Calculated properties

## SrZnI4 [Pnma]
r2SCAN+rVV10 results
total spin moment: 0.00 μB per formula unit

## Sr4NiCo2O9 [C2/m]
r2SCAN results
total spin moment: 0.26 μB per formula unit

## tetragonal vanadium(IV) oxide [I41/amd]
PBEsol results
remark: another spin order may be lower
magnetic moment per formula unit: 1.00 μB

## tau-MnAl [P4/mmm]
HSE03 results
remark: other calculations of this phase find no net moment
magnetic moment: 3.67 μB/formula unit

## rhombohedral GaAlTi2O6 [R3]
PBE results
remark: another spin order may be lower
total magnetic moment: 2.0 μB per formula unit

## orthorhombic Ir3Cr2Ti [Cmcm]
r2SCAN results
net magnetic moment: 0.00 μB per formula unit

## cubic Zn4CuS4Br [P213]
r2SCAN results
net magnetic moment: 0.00 μB/formula unit

## trigonal CoFe2 [P-3m1]
r2SCAN results
magnetic moment per formula unit: 7.21 μB

## BaGe3 [I4/mmm]
r2SCAN+rVV10 results
magnetic moment per formula unit: 0.00 μB

## hexagonal TiSTe [P-6m2]
HSE06+D3(BJ) results
magnetic moment per formula unit: 0.03 μB

## Hf4NiB [P4/mcc]
r2SCAN results
total spin moment per formula unit: 0.00 μB

## pyrite-type MgTe2 [Pa-3]
r2SCAN results
magnetic moment: 0.00 μB per formula unit

## rhombohedral Zr2PdKTe6 [R-3]
r2SCAN+rVV10 results
remark: the magnetic order is undecided
net magnetic moment: 1.03 μB/formula unit

## cubic PdMn3 [Pm-3m]
HISS results
magnetic moment: 12.03 μB per formula unit

## Hg2Mn4Se5Te [P3m1]
HSE06 results
remark: another spin order may be lower
magnetic moment per formula unit: 20.00 μB

## tetragonal AgRu8 [I4/mmm]
r2SCAN results
remark: another spin order may be lower
total magnetic moment per formula unit: 5.80 μB

## cubic Au4Rb3Cs [Pm-3m]
PBE results
net moment per formula unit: 0.00 μB

## triclinic manganese(IV) fluoride [P-1]
r2SCAN+U results
remark: the magnetic order is undecided
total spin moment: 3.0 μB per formula unit

## tetragonal CuCo3 [I4/mmm]
TM results
remark: another spin order may be lower
net moment: 5.32 μB/formula unit

## BaGeO2 [Pnma]
r2SCAN+rVV10 results
total magnetic moment per formula unit: 0.00 μB

## tetragonal Al3PtMn2 [P4/mmm]
HSE06 results
remark: another spin order may be lower
magnetic moment per formula unit: 6.45 μB

## orthorhombic Rh5V3 [Pbam]
r2SCAN results
remark: the magnetic order is undecided
net magnetic moment per formula unit: 1.96 μB

## cubic PaBiK2O6 [F-43m]
r2SCAN results
magnetic moment: 0.00 μB per formula unit

## monoclinic Pb2Li2GdCa [C2/m]
HSE12s results
remark: another spin order may be lower
magnetic moment per formula unit: 7.12 μB